First-principles data

When rock-salt MnO (Fm-3m) (temperature: 300) is calculated with HSE, the relative weight of the four-phonon channel in the scattering of phonons that carry heat, from HSE06-based Boltzmann transport at 300 K is 20.2 % and the mean free path above which phonons carry half of the heat at 300 K (Boltzmann transport, HSE06) is 52.3 nm. When Cu2ZnGeTe4 (I-42m) (temperature: 300) is calculated with HSE, the relative weight of the four-phonon channel in the scattering of phonons that carry heat, from HSE06-based Boltzmann transport at 300 K is 16.7 % and the mean free path above which phonons carry half of the heat at 300 K (Boltzmann transport, HSE06) is 156.1 nm.